{"compound": "NaYBr4", "space_group": "P2/m", "method": "DFT (PBE)", "volume of the conventional unit cell [Å³]": 859.0, "number of formula units Z": 3}
{"compound": "LiCo2CrS4", "space_group": "R-3m", "method": "r2SCAN meta-GGA", "volume of the conventional unit cell (hexagonal axes) [Å³]": 407.3, "number of atoms in the cell": 24}
{"compound": "Ti10PbSi", "space_group": "C2/m", "method": "HSE06 hybrid DFT", "volume of the conventional unit cell [Å³]": 410.1, "number of atoms in the cell": 24}
{"compound": "Pb2MoWO8", "space_group": "I-4", "method": "DFT (PBEsol)", "volume of the conventional unit cell [Å³]": 353.1, "number of formula units Z": 2}
{"compound": "Ga2Sn2Bi", "space_group": "I4/mmm", "method": "PET-OMat-S (machine-learned potential)", "volume of the conventional unit cell [Å³]": 259.4, "number of formula units Z": 2}
{"compound": "InSi2Sb", "space_group": "I4/mmm", "method": "r²SCAN+rVV10", "volume of the conventional unit cell (Z = 4) [Å³]": 411.2}
{"compound": "NbW2CN2", "space_group": "Cm", "method": "PET-MAD-S 1.6 (machine-learned potential)", "volume of the conventional unit cell (12 atoms) [Å³]": 126.2}
{"compound": "MgNiGa2Cr2O8", "space_group": "C2", "method": "r²SCAN+U", "volume of the conventional unit cell (56 atoms) [Å³]": 566.2}